DFT results

Y₃IrO₆ (R-3); Boltzmann equation in r²SCAN; wave-like tunneling fraction of the lattice thermal conductivity at 300 K from the Boltzmann transport equation with r2SCAN: 4.99 %; ratio of largest to smallest principal lattice thermal conductivity at 300 K from the phonon Boltzmann equation at the r²SCAN level: 1.46; lowest directional κL at 300 K (r2SCAN, phonon BTE): 6.50 W m⁻¹ K⁻¹; mean phonon Γ/ω (r2SCAN, 300 K): 1.4 %; isotropic average of the lattice thermal conductivity tensor at 300 K (Boltzmann transport, r2SCAN meta-GGA): 8.49 W m⁻¹ K⁻¹
phenanthrene (C₁₄H₁₀), P = 2 GPa; PBEsol+D3(BJ) (remark: doubtful); me*: 2.49 m_0
La2InO2 (I4/mmm); r2SCAN; percent expansion of the a axis for 1% volume expansion: 0.26; Δc/c0 in percent at a ΔV/V0 of 1%: 0.49
Sr₂YAg₅S₆ (C2/m), point defect N_S, 4i site at (0.13, 0, 0.45); DD-RSH-CAM (remark: further charges may be stable); (+/-) charge transition level above the VBM: 0.62 eV; (+/-) charge transition level below the CBM: 2.14 eV
LaMgCu2Zn (I-4m2); r2SCAN; interband imaginary permittivity ε″ at 0.5 eV: 91; interband imaginary permittivity ε″ at 0.75 eV: 54; interband imaginary permittivity ε″ at 1 eV: 41; interband imaginary permittivity ε″ at 1.25 eV: 22; interband imaginary permittivity ε″ at 1.5 eV: 13; interband imaginary permittivity ε″ at 2 eV: 14
Cr₃Co₇Ga₆ (P4/mmm); r2SCAN (remark: the magnetic order is undecided); maximum on-site magnetic moment: 2.20 μB; μ_0M_s: 0.21 T; absolute DOS spin polarization at EF: 43 %
CrRhO₄ (I4₁md); r²SCAN+U; Vzz(Cr): -5.16 ×10²¹ V/m²; electric field gradient asymmetry η at the chromium nucleus: 0.21; magnitude of e²qQ/h at the Cr site: 18.7 MHz; max. NQR freq. (Cr): 9.43 MHz; Vzz(Rh): -6.55 ×10²¹ V/m²; electric field gradient asymmetry η at the rhodium nucleus: 0.87
Rb₃ThPu₂S₆ (C2/m); r²SCAN+rVV10; size of the spin moment per plutonium atom with spin-orbit interaction included: 4.81 μB; total spin moment (SOC included): 10.68 μB per formula unit
K₃NdTb₂Te₆ (C2/m); r²SCAN+rVV10 shifted to the HSE06 gap (remark: 4f levels left out); calculated onset energy in excess of the band gap Eg: 0.88 eV; photon energy at which the direct absorption coefficient reaches 10 μm⁻¹: 2.87 eV; linear absorption coefficient (direct transitions, 589 nm): 0.00 per μm; photovoltaic efficiency limit of a 0.5 μm film from direct optical transitions: 5.0 %
GaAlF₆ (R-3), at T = 600 K; r2SCAN; grain-interior phonon thermal conductivity parallel to a at 100 nm grain size: 4.6 W m⁻¹ K⁻¹; lattice thermal conductivity κL of an individual 100 nm crystallite along the b axis: 4.6 W m⁻¹ K⁻¹; intragranular κ_lat along the c axis (grain size 100 nm): 6.0 W m⁻¹ K⁻¹
Ba2ScTeO6 (Fm-3m); r2SCAN; ε′(633 nm): 3.4; ε2 at 633 nm: 0.08
DyCuSn (P63/mmc); r2SCAN; R(450 nm): 33 %; R(550 nm): 46 %; R(633 nm): 60 %; R(650 nm): 62 %
(101)-oriented In₂SiTe surface (I-42d); r²SCAN+rVV10 (remark: may be polar); E_surf: 0.7 J m⁻²
Zr3TcHg2 (P4/mmm); r2SCAN; DOS at the Fermi level: 0.68 per eV per atom
baddeleyite-type hafnium(IV) oxide, N_O-V_O pair; PBE0; (4+/3+) charge transition level above the VBM: 1.61 eV; (3+/+) charge transition level above the VBM: 1.66 eV; (+/0) charge transition level above the VBM: 4.42 eV; acceptor ionization energy (0/-): 4.80 eV; (-/2-) charge transition level above the VBM: 5.99 eV
Mg(V₀.₇₅Cr₀.₂₅)₂O₄ (I4₁/a), random solid solution; HSE06; calculated E_gap: 2.8 eV